ordered Ba0.5Ca0.5AgP [P-3m1, No. 164] by DFT (PBEsol) => VRH shear modulus G 37.43 GPa, VRH Young's modulus 94.07 GPa, C11 142.5 GPa, C12 50.22 GPa, C13 37.85 GPa, C33 75.71 GPa
Al2Se5 [C2/m, No. 12] by SevenNet-0+D3(BJ) (machine-learned potential) => VRH shear modulus G 13.87 GPa, VRH Young's modulus 35.28 GPa, Hill-averaged Poisson ratio 0.272
Pb3CdTe4 [Cmmm] by PET-MAD-S 1.6 (machine-learned potential) => VRH shear modulus G 19.34 GPa, VRH Young's modulus 50.00 GPa, Hill-averaged Poisson ratio 0.293, speed of sound (longitudinal, polycrystalline) 2.919 km/s, shear sound speed (polycrystalline) 1.580 km/s, Debye temperature ΘD from the average sound velocity 163.1 K
BiScKCsSe4 [P2/m, No. 10] by PET-OMAD-S (machine-learned potential) => VRH shear modulus G 21.85 GPa, VRH Young's modulus 55.00 GPa, Hill-averaged Poisson ratio 0.259, speed of sound (longitudinal, polycrystalline) 3.561 km/s, shear sound speed (polycrystalline) 2.032 km/s, Debye temperature ΘD from the average sound velocity 218.6 K